| compound | space group | theory | result |
|---|---|---|---|
| NiAl3 | C2/m | PET-OMAD-S (machine-learned potential) | volume of the conventional unit cell 110.7 Å³; number of formula units Z 2 |
| Ta2Au | P-1 | PET-OMat-S (machine-learned potential) | cell volume V 108.1 Å³; number of formula units Z 2; volume per atom 18.01 Å³ |
| HfTi3Si4 | Pmmm | LDA | unit cell volume (8 atoms) 116.3 Å³ |
| Ga2SnI8 | C2/m | r²SCAN+rVV10 | volume of the conventional unit cell 957.9 Å³; number of formula units Z 2 |
| WSSe | P3m1 | GFN1-xTB (tight binding) | cell volume (12 atoms) 213.9 Å³ |
| MgIrZn2 | I-4m2 | PBEsol | conventional cell volume 114.4 Å³; number of atoms in the cell 8 |
| La6SeSO6 | R3 | SevenNet-0 (machine-learned potential) | unit cell volume (hexagonal axes, Z = 3) 923.4 Å³; volume per atom 21.99 Å³ |
| CrNi6Pt2 | C2/m | r²SCAN | conventional cell volume 216.2 Å³; number of formula units Z 2 |
| Ba2NiAs2 | C2/c | r²SCAN | unit cell volume (160 atoms) 4542 Å³; volume per atom 28.39 Å³ |
| Ir3Te5Se | Cm | PBEsol | cell volume (18 atoms) 407.5 Å³ |
| PtAu | P4/mmm | r²SCAN | cell volume V (Z = 3) 98.40 Å³; volume per atom 16.40 Å³ |
| BaMg2In2N4 | C2/m | r²SCAN | unit-cell volume 550.8 Å³; number of formula units Z 4; volume per atom 15.30 Å³ |
| RhNiCu | Imm2 | PBEsol | volume of the unit cell 71.54 Å³; number of atoms in the cell 6 |
| Si2Ge5C | P-42m | GFN1-xTB (tight binding) | unit cell volume (Z = 1) 166.1 Å³ |
| Ga2BiAs | R3m | PET-OMAD-S (machine-learned potential) | cell volume V (hexagonal axes, 12 atoms) 323.9 Å³ |
| BaReO3 | P63mc | PBEsol | unit cell volume (10 atoms) 152.9 Å³; volume per atom 15.29 Å³ |
| Co3Ir2Si10 | R-3m | r²SCAN | conventional cell volume (hexagonal axes, 45 atoms) 609.9 Å³ |
| Th | Fm-3m | r²SCAN | cell volume V 128.0 Å³; number of atoms in the cell 4; volume per atom 32.01 Å³ |
| Pb4SnS5 | R-3m | LDA | unit cell volume (hexagonal axes, 30 atoms) 726.2 Å³ |
| InGa3AsP3 | R3m | r²SCAN+SOC | unit cell volume (hexagonal axes, 24 atoms) 533.0 Å³; volume per atom 22.21 Å³ |
| Na2In2SeTe3 | C2 | LDA | cell volume V 537.3 Å³; number of formula units Z 2; volume per atom 33.58 Å³ |
| ScAlN2 | C2/m | PET-OMAD-S (machine-learned potential) | unit-cell volume 183.2 Å³; number of formula units Z 4 |
| SrCoSi | P4/nmm | HSE12s | cell volume V (6 atoms) 137.0 Å³ |
| PdPt3Se8 | R-3 | r²SCAN | volume of the unit cell (hexagonal axes) 712.4 Å³; number of atoms in the cell 36 |
| InSn4Bi | C2/m | r²SCAN | unit cell volume (Z = 2) 340.6 Å³; volume per atom 28.38 Å³ |
| NaPu5Cl12 | C2/m | r²SCAN+rVV10 | volume of the conventional unit cell (36 atoms) 938.5 Å³; volume per atom 26.07 Å³ |
| Nb2Mo5 | C2/m | r²SCAN | volume of the unit cell 227.3 Å³; number of atoms in the cell 14; volume per atom 16.24 Å³ |
| cubic CaF2 | - | r²SCAN | conventional cell volume (Z = 4) 161.1 Å³; volume per atom 13.42 Å³ |
| LiSnF3 | R3m | MS1 | unit cell volume (hexagonal axes, 15 atoms) 205.2 Å³ |
| KIn2TaSe4 | I-42m | LDA | unit cell volume 453.3 Å³; number of formula units Z 2 |
| L10 FePd | P4/mmm | PBE | volume of the unit cell (Z = 1) 27.81 Å³ |
| Ga2BSbAs2 | P3m1 | r²SCAN+D3(BJ)-ATM | volume of the conventional unit cell 126.1 Å³; number of formula units Z 1; volume per atom 21.01 Å³ |